DFT results

According to r2SCAN+rVV10, BiOF [Pnma] (remark: without LO-TO splitting) has a highest zone-center phonon of 516 cm⁻¹. According to r2SCAN+rVV10, Si2Te [Cmcm, no. 63] (remark: without LO-TO splitting) has a highest zone-center phonon of 495 cm⁻¹. According to DFT (r2SCAN), Na11AgAl4F24 [R3, no. 146] (remark: without LO-TO splitting) has a highest zone-center phonon of 624 cm⁻¹. At the hybrid DFT (HSE06) level, Hf2IrSi2 [Immm, no. 71] (remark: without LO-TO splitting) shows a highest zone-center phonon of 466 cm⁻¹. According to DFT (PBEsol), Ru2CuAl6 [P-3m1] (remark: without LO-TO splitting) has a highest zone-center phonon of 321 cm⁻¹. At the r2SCAN+U level, La2NiAlO6 [C2/m] (remark: without LO-TO splitting) shows a highest zone-center phonon of 711 cm⁻¹. At the r2SCAN+rVV10 level, Cu2HgSnTeSe3 [Cm, no. 8] (remark: without LO-TO splitting) shows a highest zone-center phonon of 226 cm⁻¹. According to PET-OMat-S (machine-learned potential), YZrAl6 [P-6m2] (remark: without LO-TO splitting) has a highest zone-center phonon of 321 cm⁻¹. At the DFT (PBEsol) level, Al7P2As3Sb2 [R3m, no. 160] (remark: without LO-TO splitting) shows a highest zone-center phonon of 439 cm⁻¹. According to PET-OMat-S (machine-learned potential), TaWNb2P4 [Fmm2, no. 42] (remark: without LO-TO splitting) has a highest zone-center phonon of 397 cm⁻¹. At the DFT (PBEsol) level, ZnSiN2 [R-3m, no. 166] (P = 8 GPa) (remark: without LO-TO splitting) shows a highest zone-center phonon of 750 cm⁻¹. At the MACE-MPA-0 (machine-learned potential) level, ordered Ga2Sb1.5As3.5 [R3, no. 146] (remark: without LO-TO splitting) shows a highest zone-center phonon of 224 cm⁻¹. At the r2SCAN+U level, FeV2Se4 [Cm, no. 8] (remark: without LO-TO splitting) shows a highest zone-center phonon of 279 cm⁻¹. According to DFT (r2SCAN), CuAl2-type Ta2Ni [I4/mcm, no. 140] (remark: without LO-TO splitting) has a highest zone-center phonon of 345 cm⁻¹. At the HSEsol level, MgCd3S4 [P-43m] (remark: without LO-TO splitting) shows a highest zone-center phonon of 335 cm⁻¹. According to r2SCAN+U, 12R-Ba4CeMn3O12 (remark: without LO-TO splitting) has a highest zone-center phonon of 767 cm⁻¹. According to MACE-MPA-0 (machine-learned potential), PdAgO2 [Pmmm, no. 47] (biaxially strained by +2% in the (001) plane) (remark: without LO-TO splitting) has a highest zone-center phonon of 455 cm⁻¹. According to DFT (PBEsol), BiInO3 [Pna21, no. 33] (+2.4% (001) biaxial strain, out-of-plane dimension fixed) (remark: without LO-TO splitting) has a highest zone-center phonon of 536 cm⁻¹. At the GFN1-xTB (tight binding) level, PtS [P42/mmc, no. 131] (+1.5% [110]/[001] shear strain) (remark: doubtful: it relaxed to a cell whose proportions differ from the given one's by over 8%; without LO-TO splitting) shows a highest zone-center phonon of 370 cm⁻¹. According to HSE06+D3, Be [P63/mmc] (remark: without LO-TO splitting) has a highest zone-center phonon of 770 cm⁻¹. According to DFT (r2SCAN), RhCu [Pm-3m, no. 221] (remark: without LO-TO splitting) has a highest zone-center phonon of 237 cm⁻¹. At the hybrid DFT (HSE06) level, LaTaC2 [R-3m, no. 166] (remark: without LO-TO splitting) shows a highest zone-center phonon of 644 cm⁻¹. According to hybrid DFT (HSE06), SrZn2In [F-43m, no. 216] (at the lattice parameters of SrMg2In) (remark: without LO-TO splitting) has a highest zone-center phonon of 127 cm⁻¹. At the DFT (PBEsol) level, Mg2Pb3S3Se2 [R-3m, no. 166] (+2% (10-10) biaxial strain, out-of-plane dimension fixed) (remark: without LO-TO splitting) shows a highest zone-center phonon of 284 cm⁻¹.